Simulation summary

1. Sr₂Bi₂O₅ (P2₁/m, monoclinic), at 600 K: DFT (r2SCAN) phonon thermal conductivity in the a direction inside one 100 nm grain 0.97 W/mK, intragranular κ_lat along the b axis (grain size 100 nm) 1.5 W/mK, c-axis κph within one 100 nm crystallite 1.6 W/mK
2. YAgTe₂ (P-42₁m, tetragonal), at 300 K: r2SCAN+rVV10 phonon thermal conductivity in the a direction inside one 100 nm grain 0.91 W/mK, intragranular κ_lat along the b axis (grain size 100 nm) 0.91 W/mK, c-axis κph within one 100 nm crystallite 0.69 W/mK
3. Rb₄La₃YS₈ (R-3m, rhombohedral), at 600 K: r2SCAN+rVV10 phonon thermal conductivity in the a direction inside one 100 nm grain 1.3 W/mK, intragranular κ_lat along the b axis (grain size 100 nm) 1.3 W/mK, c-axis κph within one 100 nm crystallite 0.87 W/mK
4. Cs2PtF6 (P-3m1), at 300 K: DFT (r2SCAN) phonon thermal conductivity in the a direction inside one 100 nm grain 0.87 W/mK, intragranular κ_lat along the b axis (grain size 100 nm) 0.87 W/mK, c-axis κph within one 100 nm crystallite 0.62 W/mK
5. K2Cd2O3 (P21/c), at 300 K: DFT (r2SCAN) phonon thermal conductivity in the a direction inside one 100 nm grain 1.1 W/mK, intragranular κ_lat along the b axis (grain size 100 nm) 0.88 W/mK, c-axis κph within one 100 nm crystallite 0.86 W/mK
6. NiCr₂S₄ (C2/m, monoclinic), at 300 K: DFT (r2SCAN) phonon thermal conductivity in the a direction inside one 100 nm grain 3.0 W/mK, intragranular κ_lat along the b axis (grain size 100 nm) 5.8 W/mK, c-axis κph within one 100 nm crystallite 4.1 W/mK
7. BaSr₂Sb₂ (P-3m1, trigonal), at 300 K: r2SCAN+rVV10 phonon thermal conductivity in the a direction inside one 100 nm grain 1.3 W/mK, intragranular κ_lat along the b axis (grain size 100 nm) 1.3 W/mK, c-axis κph within one 100 nm crystallite 1.5 W/mK
8. Mg₄MnO₅ (C2/m, monoclinic), at 600 K: r2SCAN+U phonon thermal conductivity in the a direction inside one 100 nm grain 5.8 W/mK, intragranular κ_lat along the b axis (grain size 100 nm) 7.4 W/mK, c-axis κph within one 100 nm crystallite 5.0 W/mK
9. Ti₂Pd₂InSb (I-42d, tetragonal), at 300 K: DFT (r2SCAN) phonon thermal conductivity in the a direction inside one 100 nm grain 5.7 W/mK, intragranular κ_lat along the b axis (grain size 100 nm) 5.7 W/mK, c-axis κph within one 100 nm crystallite 5.2 W/mK
10. CoFeO(PO₄) (Pnma, orthorhombic), at 600 K: r2SCAN+U phonon thermal conductivity in the a direction inside one 100 nm grain 1.5 W/mK, intragranular κ_lat along the b axis (grain size 100 nm) 2.4 W/mK, c-axis κph within one 100 nm crystallite 1.6 W/mK
11. AuRhS₂ (C2/c, monoclinic), at 600 K: DFT (r2SCAN) phonon thermal conductivity in the a direction inside one 100 nm grain 2.6 W/mK, intragranular κ_lat along the b axis (grain size 100 nm) 4.7 W/mK, c-axis κph within one 100 nm crystallite 4.5 W/mK
12. MgAl₂VO₆ (P1, triclinic), at 300 K: r2SCAN+U phonon thermal conductivity in the a direction inside one 100 nm grain 8.8 W/mK, intragranular κ_lat along the b axis (grain size 100 nm) 8.0 W/mK, c-axis κph within one 100 nm crystallite 8.2 W/mK